Calculated properties

Crystal; Symmetry; System; Theory; Remark; Result; expt.
Fm-3m Co(111) on P63/mmc SrIn2P2(0001); -; -; r²SCAN+rVV10; this method failed a lab check: work of separation; interface separation energy 2.84 J/m^2; -
Sr₂Sb₂O₂S₃; C2/m; -; MACE-MPA-0 (machine-learned potential); -; wavenumber of the lowest-lying optical phonon at the Brillouin zone centre (negative if imaginary) -61.10 cm⁻¹; -
Y₂Ni₂O₅; Pmc2₁; -; r²SCAN+U; -; "crystal density 6.14 g/cm^3; energy above the convex hull of competing phases 96 meV atom⁻¹"; -
Rh₉Ir₂Cu; P4/mmm; -; DFT (r2SCAN); metallic, and in good metals electrons carry most of the heat; "ratio of bulk modulus to shear modulus 1.88; P-wave velocity V_P 5.90 km s⁻¹; v_t 3.29 km s⁻¹; average sound speed v_avg 3.67 km s⁻¹; Debye characteristic temperature 457 K; minimum lattice thermal conductivity 1.2 W/m-K"; -
LaCu₂GaAl; P4/nmm; -; DFT (r2SCAN); -; "energy width ΔE of the hyperbolic window 0.00 eV; average interband contribution to Im(ε) in the 800–2500 nm range 34"; -
PtAuZn₆; C2/m; -; DFT (r2SCAN); -; N(E_F) including spin-orbit coupling 0.24 per eV per atom; -
MnIrBr₆; P3̄1m; -; hybrid DFT (HSE06); -; calculated band gap in one spin channel 3.14 eV; -
InSnTe; R3̄m; -; r²SCAN+rVV10; -; wavenumber of the lowest-lying optical phonon at the Brillouin zone centre (negative if imaginary) 29.69 cm⁻¹; -
CoAl2O4; Fd-3m; -; r²SCAN+U; -; "mean-field transition temperature T_MF 24 K; Curie-Weiss temperature θ_CW -58 K"; Curie-Weiss temperature = -89 K (spinel, 4% inversion)
WCo₂Ni; I4/mmm; -; SevenNet-0 (machine-learned potential); -; enthalpy of formation -0.1 eV/atom; -
LaIr₂Sn₂; P4/nmm; -; DFT (r2SCAN); metallic, and in good metals electrons carry most of the heat; "ratio of bulk modulus to shear modulus 3.56; P-wave velocity V_P 4.05 km s⁻¹; v_t 1.83 km s⁻¹; average sound speed v_avg 2.06 km s⁻¹; Debye characteristic temperature 219 K; minimum lattice thermal conductivity 0.55 W/m-K"; -
LaAl₁₁; I4₁/amd; -; DFT (r2SCAN); -; "reflectance at a wavelength of 450 nm 81 %; reflectance at a wavelength of 550 nm 83 %; reflectance at a wavelength of 633 nm 85 %; reflectance at a wavelength of 650 nm 86 %"; -
BiGaSe₃; P2₁/m; -; r²SCAN+SOC; doubtful: it includes the strain energy of another functional's geometry; enthalpy of formation -0.4 eV/atom; -
Dy₄Te₃S₄; C2/m; -; hybrid DFT (HSE06); 4f levels left out; calculated bandgap energy 2.1 eV; -
4H-SiC channel with an a-Hf₀.₇Ca₀.₃O₁.₇ dielectric; -; -; DFT (r2SCAN); a learned potential made the glass; "gate dielectric density 7.228 g/cm^3; relative permittivity of the insulating film at optical frequencies 3.720"; -
Ru5GeSi4; P4/mmm; -; MS2; doubtful: the k-mesh, or the interpolation on it, may be too coarse; electronic DOS in a window of about ±0.2 eV centered on the Fermi energy 0.107 states/eV per atom; -
film of Sr(101̄0) on PbF₂(111), fit 2; -; -; r²SCAN+rVV10; -; "shortest interatomic distance across the interface 2.31 Å; interface dipole barrier -0.396 eV"; -
Fe₃Sn; P6₃/mmc; +1% uniaxial strain along [1-100]; PBEsol+DMFT; -; "long-time d-shell moment in the paramagnet (maximum over sites) 1.678 Bohr magnetons; maximum equal-time d-shell moment 2.265 Bohr magnetons; quasiparticle mass renormalization 4.348"; -
NbVCu8; Cmmm; -; DFT (r2SCAN); -; wavenumber of the lowest-lying optical phonon at the Brillouin zone centre (negative if imaginary) 108.0 cm⁻¹; -
Y₃Si₆N₁₁; P4bm; -; r²SCAN+U ΔSCF, scaled to measurement; -; predicted lowest Ce³⁺ 4f → 5d excitation energy 2.43 eV; -
Co₂FeNi₃; P4/mmm; -; mBEEF; -; "electronic DOS in a window of about ±0.2 eV centered on the Fermi energy 0.640 states/eV per atom; spin polarisation near the Fermi level -60.83 %; highest spin magnetic moment among all atomic sites 2.845 Bohr magnetons"; -
V₆WRu; Amm2; -; DFT (r2SCAN); -; "elastic stiffness C44 42.1 GPa; elastic stiffness C55 89.8 GPa; elastic stiffness C66 32.8 GPa"; -
rhombohedral B4C; R-3m; -; B3LYP; -; Debye characteristic temperature 1500 K; Debye temperature = 1370 K (calorimetric)
SrCo₃(PO₄)₃; Imma; at 300 K; r²SCAN+U; -; "κ_ph ∥ a 3.7 W/m-K; phonon thermal conductivity along b 4.0 W/m-K; c-axis lattice thermal conductivity 5.0 W/m-K"; -